{"formula": "GdCr3(BO3)4", "sg": "R32", "xc": "DFT (r2SCAN)", "total magnetic moment [μB per formula unit]": 16.0}
{"formula": "Ca3Fe2Si3O12", "sg": "Ia-3d", "xc": "DFT (r2SCAN)", "magnetic moment [μB/formula unit]": 0.00}
{"formula": "orthorhombic Rh3BaP3", "sg": "No. 69", "xc": "DFT (PBEsol)", "magnetic moment [μB per formula unit]": 0.00}
{"formula": "cubic Al2Ni6B", "sg": "No. 225", "xc": "DFT (r2SCAN)", "magnetic moment [μB/formula unit]": 0.00}
{"formula": "alpha-lanthanum disulphide", "sg": "No. 14", "xc": "r²SCAN+rVV10", "net magnetic moment [μB/formula unit]": 0.00}
{"formula": "rhombohedral lanthanum aluminium oxide", "sg": "No. 167", "xc": "DFT (r2SCAN)", "total spin moment [μB/formula unit]": 0.00}
{"formula": "Ba3B2Te6", "sg": "R-3c", "xc": "hybrid DFT (HSE06)", "net moment [μB/formula unit]": 0.00}
{"formula": "tetragonal Mn2LaGe2", "sg": "No. 139", "xc": "DFT (PBE)", "remark": "other calculations of this phase find no net moment", "total magnetic moment per formula unit [μB]": 4.04}
{"formula": "K2OsO4", "sg": "P-62m", "xc": "DFT (r2SCAN)", "magnetic moment [μB/formula unit]": 2.00}
{"formula": "EuHfO2Cl2", "sg": "P4mm", "xc": "DFT (PBE)", "remark": "another spin order may be lower", "magnetic moment per formula unit [μB]": 6.99}
{"formula": "InCrO3", "sg": "Pnma", "xc": "PBE+U", "magnetic moment [μB/formula unit]": 0.00}
{"formula": "quartz-type gallium(III) arsenate", "xc": "r²SCAN+rVV10", "magnetic moment per formula unit [μB]": 0.00}
{"formula": "monoclinic Ni2CoGe4", "sg": "No. 12", "xc": "DFT (r2SCAN)", "total spin moment per formula unit [μB]": 0.00}
{"formula": "monoclinic CuAu2Co", "sg": "No. 12", "xc": "SCAN", "remark": "another spin order may be lower", "net magnetic moment [μB per formula unit]": 1.90}
{"formula": "Rh2Te3", "sg": "R-3c", "xc": "DFT (r2SCAN)", "total spin moment [μB/formula unit]": 0.00}
{"formula": "Ni2CuZn2Pb", "sg": "P4/nmm", "xc": "DFT (r2SCAN)", "net moment per formula unit [μB]": 0.00}